Calculated properties

At the PET-OMat-S (machine-learned potential) level, Cu3AgGe2S4Se2 (P1) shows a cell volume V of 250.0 Å³ and a number of formula units Z of 1.
At the r2SCAN level, PbUO2(SeO3)2 (Pmc21) shows a unit cell volume of 811.7 Å³ and a number of atoms in the cell of 48.
According to optB88-vdW, zircon-type TbPO4 has a unit cell volume of 293.5 Å³, a number of atoms in the cell of 24 and a volume per atom of 12.23 Å³.
At the HSE06 level, Fe2Pt3Mn2 (C2/m) (remark: not the ground state) shows a cell volume V (14 atoms) of 208.6 Å³.
According to MACE-MPA-0 (machine-learned potential), U3Si2Ge2 (I4/mmm) has a unit cell volume of 278.0 Å³ and a number of formula units Z of 2.
At the PET-MAD-S 1.6 (machine-learned potential) level, GaB2P3 (Imm2) shows a conventional cell volume (Z = 2) of 168.9 Å³.
According to vdW-DF2, Sc4InSeS2 (P2/m) has a conventional cell volume (Z = 1) of 173.3 Å³.
At the PBEsol level, Y2Fe3Co intermetallic (P63/mmc) shows a cell volume V of 182.2 Å³, a number of formula units Z of 2 and a volume per atom of 15.18 Å³.
According to r2SCAN, the bismuth indium sulfide Bi2In2S (R-3m) has a unit cell volume (hexagonal axes) of 416.5 Å³ and a number of atoms in the cell of 15.
At the HSE06 level, Mn3Ga (Fm-3m) (remark: not the ground state) shows a unit cell volume of 264.6 Å³ and a number of formula units Z of 4.
At the HSE06 level, the cadmium mercury zinc sulfide CdHgZn4S6 (P3m1) shows a unit cell volume (Z = 1) of 262.4 Å³.
According to PET-MAD-S 1.6 (machine-learned potential), K4AgCl5 (I4) has a cell volume V (20 atoms) of 579.9 Å³.
At the BLYP level, ordered Zr0.5Ti0.5CoP (P-4m2) shows a cell volume V (6 atoms) of 91.13 Å³ and a volume per atom of 15.19 Å³.
According to MACE-MPA-0 (machine-learned potential), the beryllium mercury zinc sulfide Be2HgZnS4 (Cm) has a conventional cell volume of 299.4 Å³ and a number of formula units Z of 2.
According to PBEsol, SiGe (P-3m1) has a cell volume V (12 atoms) of 260.3 Å³ and a volume per atom of 21.69 Å³.
According to r2SCAN, ordered YRe2Si0.5Ge0.5C (Amm2) has a cell volume V of 316.2 Å³ and a number of atoms in the cell of 20.